Simulation summary

Within r2SCAN+rVV10, Ba2Mg2CuP3 [P63/mmc] is found to have a net magnetic moment of 0.00 μB per formula unit.

monoclinic GdBiO4 [P2_1/c] was studied in r2SCAN meta-GGA, where its magnetic moment equals 0.00 μB per formula unit.

cubic CaZr3N4 [Pm-3m] was studied in r2SCAN meta-GGA, where its total magnetic moment equals 0.00 μB/formula unit.

Within MGGAC, monoclinic FeNb2TeS5 [Cm] (remark: another spin order may be lower) is found to have a total magnetic moment of 2.36 μB per formula unit.

trigonal Ni7FeGe8Te8O48 [P-3] was studied in r2SCAN+U, where its net moment per formula unit equals 2.00 μB.

cubic K2MoCl6 [Fm-3m] was studied in SCAN (remark: other calculations of this phase find no net moment), where its magnetic moment per formula unit equals 2.00 μB.

Within r2SCAN+U+rVV10, monoclinic Bi2NiO5 [P2_1/c] (remark: the magnetic order is undecided) is found to have a total magnetic moment per formula unit of 2.0 Bohr magnetons.

cubic MgCr5Se8 [F-43m] was studied in r2SCAN meta-GGA, where its total magnetic moment equals 16.00 μB/formula unit.

Within r2SCAN meta-GGA, tetragonal CrNiPd2 [P4/mmm] is found to have a net moment of 0.7 μB/formula unit.

cubic KNaF2 [Fd-3m] was studied in r2SCAN+rVV10, where its magnetic moment per formula unit equals 0.00 μB.

Within DFT (PBE), tetragonal Ca2TiVO6 [P4/mmm] (remark: doubtful; another spin order may be lower) is found to have a magnetic moment of 0.58 μB/formula unit.

Within HSEsol, cubic Sr2YFeO6 [Fm-3m] (remark: not the ground state) is found to have a net magnetic moment of 3.0 μB/formula unit.

PKU-5 (Al4B6O15) was studied in r2SCAN meta-GGA, where its magnetic moment equals 0.00 μB/formula unit.

Within r2SCAN meta-GGA, cubic MoMnIrGe [F-43m] (remark: doubtful) is found to have a total magnetic moment per formula unit of 2.07 μB.

orthorhombic La3SiTe2 [Fddd] was studied in r2SCAN+rVV10, where its net moment equals 0.00 μB/formula unit.

Within GAM, V4Pd4AgAu3 [C2] is found to have a magnetic moment of 0.00 μB/formula unit.

Within DFT (PBE), monoclinic Li6NH3 [C2/c] is found to have a magnetic moment per formula unit of 0.00 μB.

Within DFT (PBE), trigonal Co3Al2Fe [P-3m1] is found to have a total spin moment of 5.00 μB/formula unit.

Within r2SCAN+D4, trigonal TiTeS [P3m1] is found to have a magnetic moment of 0.00 μB/formula unit.

Within r2SCAN+D4, α-TiNI [Pmmn] is found to have a total magnetic moment per formula unit of 0.00 μB.

orthorhombic LaMoO3 [Pnma] was studied in r2SCAN+U+rVV10, where its net moment equals 0.00 μB/formula unit.

ZrVNi2Ge4 [P4mm] was studied in BEEF-vdW (remark: another spin order may be lower), where its magnetic moment equals 1.13 μB per formula unit.

Within HSE06 hybrid DFT, triclinic RaOs2O6 [P-1] is found to have a total spin moment of 0.00 μB per formula unit.

Within r2SCAN+D4, orthorhombic TaVO5 [Pnma] is found to have a magnetic moment of 0.00 μB/formula unit.

Within r2SCAN meta-GGA, hexagonal Zr2Ta2B15 [P-6m2] is found to have a total spin moment per formula unit of 0.00 μB.

orthorhombic Na2BaCuGaSi3 [Pmn2_1] was studied in r2SCANh, where its net moment per formula unit equals 0.00 μB.

rhombohedral TiTa4VW4 [R-3m] was studied in r2SCAN meta-GGA (remark: the magnetic order is undecided), where its magnetic moment equals 0.00 μB/formula unit.

hexagonal Sc6Sn2P [P-62m] was studied in r2SCAN meta-GGA, where its magnetic moment per formula unit equals 4.12 μB.

hexagonal Nb2CoNi3 [P6_3/mmc] was studied in DFT (PBEsol), where its total magnetic moment equals 0.69 μB per formula unit.

Within r2SCAN meta-GGA, tetragonal SrAu2F8 [I4/m] is found to have a total spin moment of 0.00 μB/formula unit.

Within AM05, trigonal CoPdAu2In [P3m1] (remark: not the ground state) is found to have a magnetic moment per formula unit of 1.92 μB.

monoclinic Cs4Sc5S10 [C2/m] was studied in r2SCAN meta-GGA, where its net magnetic moment equals 0.00 μB per formula unit.